Simulation summary

With DFT-r2SCAN, we obtain for PtY6O12 (R-3) an energy above hull of 49 meV/atom, a cohesive energy of 6.54 eV/atom, a states at Fermi level of 0.21 per eV per atom, an unenhanced Sommerfeld coefficient of 9.5 mJ/(mol K²), a density of 5.95 g/cm³ and a formation energy with spin-orbit coupling of -3.162 eV/atom.
With DFT-r2SCAN, we obtain for AlCoFeNb (F-43m) an energy above hull of 14 meV/atom, a cohesive energy of 5.19 eV/atom, a states at Fermi level of 0.29 per eV per atom, an unenhanced Sommerfeld coefficient of 2.76 mJ/(mol K²) and a density of 7.39 g/cm³.
With DFT-r2SCAN, we obtain for Sn12Co4La (Im-3) an energy above hull of 110 meV/atom, a cohesive energy of 3.67 eV/atom, a states at Fermi level of 0.49 per eV per atom, an unenhanced Sommerfeld coefficient of 19.7 mJ/(mol K²), a density of 7.69 g/cm³ and a formation energy with spin-orbit coupling of -0.022 eV/atom.
Calculations on NiSbP (P213) with DFT-r2SCAN yield an energy above hull of 92 meV/atom, a cohesive energy of 3.76 eV/atom, a states at Fermi level of 0.25 per eV per atom, an unenhanced Sommerfeld coefficient of 1.74 mJ/(mol K²), a density of 6.98 g/cm³ and a formation energy with spin-orbit coupling of -0.231 eV/atom.
Calculations on Ti4BBi (P21/m) with DFT-r2SCAN yield an energy above hull of 104 meV/atom, a cohesive energy of 4.86 eV/atom, a states at Fermi level of 0.70 per eV per atom, an unenhanced Sommerfeld coefficient of 9.90 mJ/(mol K²), a density of 6.93 g/cm³ and a formation energy with spin-orbit coupling of -0.304 eV/atom.
With DFT-r2SCAN, we obtain for ZnAuMg2 (Fm-3m) an energy above hull of 46 meV/atom, a cohesive energy of 2.44 eV/atom, a states at Fermi level of 0.27 per eV per atom, an unenhanced Sommerfeld coefficient of 2.56 mJ/(mol K²), a density of 7.47 g/cm³ and a formation energy with spin-orbit coupling of -0.373 eV/atom.
With DFT-r2SCAN, we obtain for In5S8 (F-43m) an energy above hull of 94 meV/atom, a cohesive energy of 3.38 eV/atom, a states at Fermi level of 0.53 per eV per atom, an unenhanced Sommerfeld coefficient of 16.4 mJ/(mol K²) and a density of 4.44 g/cm³.
Calculations on high-pressure monoclinic NbS3 with r2SCAN+rVV10 yield an energy above hull of 0.0 meV/atom, a cohesive energy of 4.97 eV/atom, a states at Fermi level of 0.11 per eV per atom, an unenhanced Sommerfeld coefficient of 1.08 mJ/(mol K²) and a density of 4.16 g/cm³. Experimentally, NbS3 (distorted ZrSe3 type, P-1) has a density of 4.143 g/cm³.
Calculations on Y4Ag3Al (Pmm2) with DFT-r2SCAN yield an energy above hull of 42 meV/atom, a cohesive energy of 3.91 eV/atom, a states at Fermi level of 0.85 per eV per atom, an unenhanced Sommerfeld coefficient of 15.92 mJ/(mol K²) and a density of 5.93 g/cm³.
With DFT-r2SCAN, we obtain for Al12ZnMg16 (Cm) an energy above hull of 8 meV/atom, a cohesive energy of 2.50 eV/atom, a states at Fermi level of 0.31 per eV per atom, an unenhanced Sommerfeld coefficient of 21.5 mJ/(mol K²) and a density of 2.29 g/cm³.
With DFT-r2SCAN, we obtain for Ni4FeMn (C2/m) an energy above hull of 95 meV/atom, a cohesive energy of 4.51 eV/atom, a states at Fermi level of 0.59 per eV per atom, an unenhanced Sommerfeld coefficient of 8.34 mJ/(mol K²) and a density of 8.48 g/cm³.
Calculations on Ga3RhHf2 (P63/mmc) with DFT-r2SCAN yield an energy above hull of 47 meV/atom, a cohesive energy of 5.11 eV/atom, a states at Fermi level of 0.30 per eV per atom, an unenhanced Sommerfeld coefficient of 4.26 mJ/(mol K²), a density of 11.05 g/cm³ and a formation energy with spin-orbit coupling of -0.658 eV/atom.